DFT results

Formula & Space group & Method & Result \\
\hline
NbAu & #67 & r²SCAN & modulus of rigidity 31 GPa; tensile modulus 87 GPa \\
TiPd5Zn4 & P4/mmm & r²SCAN & modulus of rigidity 59.4 GPa; tensile modulus 159 GPa; Poisson ratio 0.34; D$_{calc}$ 9.82 g/cm3; bulk modulus of elasticity 162 GPa; universal anisotropy 1.2 \\
Ca$_3$SbBO$_3$ & #194 & r2SCAN+rVV10 & modulus of rigidity 47 GPa; tensile modulus 115 GPa \\
LiYCr$_2$O$_8$ & #119 & r²SCAN & modulus of rigidity 32.5 GPa; tensile modulus 86.5 GPa; Poisson ratio 0.33; D$_{calc}$ 3.57 g/cm3; bulk modulus of elasticity 83.7 GPa; universal anisotropy 2.0 \\
Ta$_4$C$_3$S$_2$ & #164 & r2SCAN+D4 & modulus of rigidity 67 GPa; tensile modulus 166 GPa \\
CaLaSn$_6$ & #123 & r²SCAN & modulus of rigidity 25.9 GPa; tensile modulus 66.9 GPa; Poisson ratio 0.29; D$_{calc}$ 6.82 g/cm3; bulk modulus of elasticity 54.1 GPa; universal anisotropy 0.27 \\
shandite-type Rh$_3$In$_2$S$_2$ & - & r²SCAN & modulus of rigidity 56.2 GPa; tensile modulus 144 GPa; Poisson ratio 0.28; D$_{calc}$ 8.03 g/cm3; bulk modulus of elasticity 111 GPa; universal anisotropy 0.27 \\
cubic CsSrCl3 & Pm-3m & r2SCAN+rVV10 & modulus of rigidity 12.2 GPa; tensile modulus 31.4 GPa; Poisson ratio 0.29; D$_{calc}$ 3.05 g/cm3; bulk modulus of elasticity 24.9 GPa; universal anisotropy 2.8 \\
BaZn$_2$AlGe & #44 & r²SCAN & modulus of rigidity 40.3 GPa; tensile modulus 97.7 GPa; Poisson ratio 0.21; D$_{calc}$ 5.60 g/cm3; bulk modulus of elasticity 56.2 GPa; universal anisotropy 0.39 \\
Er$_3$ZrN$_4$ & #65 & r²SCAN & modulus of rigidity 156 GPa; tensile modulus 373 GPa \\
Al$_2$Se$_2$S & #12 & r2SCAN+rVV10 & modulus of rigidity 19.3 GPa; tensile modulus 48.5 GPa; Poisson ratio 0.25; D$_{calc}$ 3.57 g/cm3; bulk modulus of elasticity 27.6 GPa; universal anisotropy 4.8 \\
Cu$_6$Zn$_2$Ge & #2 & r²SCAN & modulus of rigidity 34 GPa; tensile modulus 94 GPa \\
YNbO$_4$ & #141 & r²SCAN & modulus of rigidity 44 GPa; tensile modulus 120 GPa \\
Fe2Se3 & C2/m & r²SCAN & modulus of rigidity 27.4 GPa; tensile modulus 69.5 GPa; Poisson ratio 0.27; D$_{calc}$ 5.87 g/cm3; bulk modulus of elasticity 50.1 GPa; universal anisotropy 0.16 \\
BaPd$_2$Sb & #59 & r2SCAN+rVV10 & modulus of rigidity 19.9 GPa; tensile modulus 53.4 GPa; Poisson ratio 0.34; D$_{calc}$ 7.76 g/cm3; bulk modulus of elasticity 56.0 GPa; universal anisotropy 1.3 \\
Ca$_8$Mg$_2$Pt & #12 & r²SCAN & modulus of rigidity 10.1 GPa; tensile modulus 26.5 GPa; Poisson ratio 0.31; D$_{calc}$ 2.50 g/cm3; bulk modulus of elasticity 23.7 GPa; universal anisotropy 1.0 \\